r2SCAN meta-GGA predicts that ZnY₂Pd₃ in No. 123 ((001) in-plane biaxial strain of -2%) (remark: doubtful: the k-mesh, or the interpolation on it, may be too coarse) has a lattice parameter a of 3.364 Å, a unit-cell edge length c of 9.937 Å, a mean nearest-neighbour (NN) spacing of 2.856 Å, a minimum first-shell coordination distance d_min of Pd of 2.727 Å, a longest center-to-vertex distance in the Pd coordination polyhedron of 2.997 Å and an out-of-plane strain normal to (001) of 2.959 %.

HSE06 with spin–orbit coupling gives hole carriers in Sr₂Ti₆O₁₁N₂ in No. 8 (remark: The holes are so heavy that they may hop rather than move in bands, which the calculation assumes) a Seebeck coefficient at 300 K and a carrier concentration of 1e+18 cm⁻³ of 706 μV K⁻¹, a Seebeck coefficient at 300 K and a carrier concentration of 1e+19 cm⁻³ of 508 μV K⁻¹, a Seebeck coefficient at 300 K and a carrier concentration of 1e+20 cm⁻³ of 309 μV K⁻¹ and a Seebeck coefficient at 300 K and a carrier concentration of 1e+21 cm⁻³ of 104 μV K⁻¹.

r2SCAN meta-GGA gives Hf2TiNi2Pd2P4 in Pm a n(Hf 5d) per atom summed over filled states of 3.1, a Hf 5d-band center vs. E_F (occupied states) of -3.64 eV, a n(Ti 3d) per atom summed over filled states of 2.9, a Ti 3d-band center vs. E_F (occupied states) of -2.43 eV, a n(Ni 3d) per atom summed over filled states of 8.9 and a Ni 3d-band center vs. E_F (occupied states) of -2.68 eV.

r2SCAN meta-GGA predicts that LaPd₅Ge₂ in No. 71 has a shear modulus μ of 44.6 GPa, a Young's modulus E of 121 GPa, a Poisson's ratio ν of 0.35, a D_calc of 9.57 g/cc, a bulk modulus under hydrostatic loading of 135 GPa and a universal anisotropy of 0.52.

r2SCAN meta-GGA gives barium metasilicate in No. 15 (calculated at 300 K) a phononic part of the thermal conductivity of 2.5 W m-1 K-1, a lattice contribution to thermal conductivity in the isotopically pure limit of 2.5 W m-1 K-1, a κ_ph with boundary scattering for 100 nm grains of 1.7 W m-1 K-1, a lattice thermal diffusivity of 1.5 mm²/s, a heat capacity at constant volume (C_v) of 1.72 MJ/(m³ K) and a heat-capacity-weighted anharmonic phonon linewidth as a percentage of frequency of 2.1.

r²SCAN+rVV10 predicts that KLaSiSe₄ in No. 4 has an electron mass parallel to the b-axis of 0.77 m_e, an electron effective mass along a direction 2° from [100] of 1.2 m_e and a conduction-band effective mass at 2° from the normal to the (001) plane of 7.8 m_e.

vdW-DF-cx predicts that BaIrO3 in Pm-3m has a P-wave velocity of 5.37 km s⁻¹, a transverse sound velocity of 2.75 km s⁻¹ and a Debye temperature of 391 K. In experiments on BaIrO3 (3C), the Debye temperature is 335 K (calorimetric, low-temperature specific heat).

r²SCAN+rVV10 shifted to the HSE06 gap gives Cs₂KLaCl₆ in No. 14 a zero-frequency electronic refractive index of 1.60, an electronic part of the relative permittivity (ε_el) of 2.57, an index of refraction at 589 nm of 1.62, a static electronic birefringence of 0.004, a double refraction for 589 nm light of 0.004 and an Abbe coefficient of 49.